Computed values

r2SCAN gives Ba6Cu2N (P2_1/c, no. 14) a nearest neighbours (Ba–N) of 2.72 Å and a nearest neighbours (Ba–Cu) of 3.25 Å. r2SCAN+U gives Ba2VO(PO4)2 (C2/c) a nearest neighbours (P–O) of 1.52 Å, a nearest neighbours (V–O) of 1.63 Å and a nearest neighbours (Ba–O) of 2.72 Å. r2SCAN+U predicts that RbTl2Ni2F7 (I4/mmm, no. 139) has a nearest neighbours (Ni–F) of 1.97 Å, a nearest neighbours (Rb–F) of 2.87 Å and a nearest neighbours (Tl–F) of 2.87 Å. r2SCAN gives Y4CoPt (C2/c, no. 15) a nearest neighbours (Y–Co) of 2.80 Å and a nearest neighbours (Y–Pt) of 2.89 Å. r2SCAN gives Ce8Gd2O19 (P-4m2, no. 115) a nearest neighbours (Gd–O) of 2.18 Å and a nearest neighbours (Ce–O) of 2.28 Å. r2SCAN+rVV10 predicts that Sr2RhSi (R3m, no. 160) has a nearest neighbours (Rh–Si) of 2.40 Å, a nearest neighbours (Sr–Rh) of 3.22 Å and a nearest neighbours (Sr–Si) of 3.22 Å. r2SCAN+rVV10 predicts that YbAuBi (P6_3mc, no. 186) has a nearest neighbours (Au–Bi) of 2.88 Å and a nearest neighbours (Yb–Au) of 3.04 Å. r2SCAN+rVV10 predicts that Cs4Ca3PuCl12 (Im-3m, no. 229) has a nearest neighbours (Ca–Cl) of 2.65 Å, a nearest neighbours (Pu–Cl) of 2.78 Å and a nearest neighbours (Cs–Cl) of 3.84 Å. r2SCAN+U gives ZnGa2VO6 (C2/c, no. 15) a nearest neighbours (V–O) of 1.74 Å, a nearest neighbours (Ga–O) of 1.82 Å and a nearest neighbours (Zn–O) of 1.96 Å. r2SCAN gives Ba2Cu2Ga (Immm, no. 71) a nearest neighbours (Cu–Cu) of 2.41 Å, a nearest neighbours (Cu–Ga) of 2.51 Å and a nearest neighbours (Ba–Cu) of 3.43 Å. r2SCAN+rVV10 predicts that CsYbS2 (R-3m, no. 166) has a nearest neighbours (Yb–S) of 2.73 Å and a nearest neighbours (Cs–S) of 3.45 Å. r2SCAN+U+rVV10 gives MoSCl3 (C2/c) a nearest neighbours (S–S) of 2.01 Å and a nearest neighbours (Mo–Cl) of 2.35 Å.